Computed values

- TlHF2 (space group R-3m): DFT-PBEsol unit cell volume (hexagonal axes) 231.0 Å³, number of atoms in the cell 12, volume per atom 19.25 Å³
- Zr6InGa (space group Pm-3): DFT-HSE06 unit cell volume 172.8 Å³, number of formula units Z 1, volume per atom 21.60 Å³
- scheelite-type CaMoO4 (space group I41/a): SG4 unit cell volume 309.1 Å³, number of atoms in the cell 24
- Na8Au2Te5Cl30 (space group P-1): r²SCAN+rVV10 unit cell volume 1197 Å³, number of formula units Z 1
- MgHg7O8 (space group Cm): SevenNet-l3i5 (machine-learned potential) unit cell volume 552.5 Å³, number of formula units Z 2
- orthorhombic nickel germanide (space group Pnma): DFT-PBEsol unit cell volume 105.0 Å³, number of atoms in the cell 8, volume per atom 13.12 Å³
- ScSn2TaO6 (space group Pmm2): DFT-PBE unit cell volume 144.3 Å³, number of atoms in the cell 10, volume per atom 14.43 Å³
- Fe3Ni5 (space group Cmmm): DFT-HSE06 unit cell volume 182.8 Å³, number of atoms in the cell 16
- Li2YInO4 (space group I-4m2): DFT-PBEsol unit cell volume 185.0 Å³, number of formula units Z 2, volume per atom 11.56 Å³
- Fe4Co3Ir (space group Im-3m): DFT-r2SCAN unit cell volume 194.4 Å³, number of atoms in the cell 16
- CuS2C2O6F6 (space group P-1): DFT (LDA) (remark: doubtful) unit cell volume 190.0 Å³, number of formula units Z 1, volume per atom 11.18 Å³
- ordered In0.25Ga0.75As0.5P0.5 (space group Pmm2): GFN1-xTB (tight binding) unit cell volume (8 atoms) 188.9 Å³, volume per atom 23.62 Å³
- Ti3Zn2Ga (space group Cmmm): DFT-PBEsol unit cell volume 178.9 Å³, number of formula units Z 2, volume per atom 14.91 Å³
- Au2AgGe (space group P4/mmm): DFT-r2SCAN unit cell volume 71.00 Å³, number of atoms in the cell 4
- Chevrel-phase KMo6S8: DFT-r2SCAN unit cell volume (hexagonal axes, Z = 3) 887.0 Å³
- As (space group Pm-3m): PET-OMat-S (machine-learned potential) unit cell volume 20.38 Å³, number of atoms in the cell 1
- Hg3TeF6 (space group R-3): rev-vdW-DF2 unit cell volume (hexagonal axes, 30 atoms) 573.0 Å³
- MnWCr10 (space group P-1): PET-OMat-S (machine-learned potential) unit cell volume 143.6 Å³, number of formula units Z 1
- Pt2Mo-type MoNi2 (space group Immm): DFT-r2SCAN unit cell volume 72.24 Å³, number of atoms in the cell 6, volume per atom 12.04 Å³
- Sr2Hg3Mn7O14 (space group C2/m): PBE+U unit cell volume 730.1 Å³, number of formula units Z 2
- HfPt6Ga (space group P4/mmm): DFT-r2SCAN unit cell volume 124.3 Å³, number of formula units Z 1
- Zr3S3Se2Te (space group P3m1): HSE06+D3(BJ) unit cell volume 208.7 Å³, number of formula units Z 1
- SrAu2S4 (space group I41/a): SevenNet-0 (machine-learned potential) unit cell volume (Z = 4) 661.2 Å³
- Sr2Fe2O5 (space group Fmmm): r²SCAN+U unit cell volume (72 atoms) 985.7 Å³